First-principles data

At the r2SCAN level, SrPt2Ga2 in I4/mmm shows a N(E$_F$) with SOC of 0.34 per eV per atom. At the r2SCAN level, BaMg$_4$Sn$_3$ in P4/mmm shows a N(E$_F$) with SOC of 0.10 per eV per atom. According to r2SCAN, BaAu$_2$Al$_2$ in I4/mmm has a N(E$_F$) with SOC of 0.56 per eV per atom. According to r2SCAN, Y$_6$SbS$_5$ in C2/m has a N(E$_F$) with SOC of 0.40 per eV per atom. According to r2SCAN, HfPd$_9$Zn$_2$ in P4/mmm has a N(E$_F$) with SOC of 0.82 per eV per atom. According to r2SCAN, CuAu$_{12}$Zn$_3$ in P4/mmm has a N(E$_F$) with SOC of 0.33 per eV per atom. According to r2SCAN, HfIrGe in Pnma has a N(E$_F$) with SOC of 0.57 per eV per atom. At the r2SCAN level, Sc$_{11}$Pt$_4$Au$_9$ in Cmmm shows a N(E$_F$) with SOC of 0.61 per eV per atom.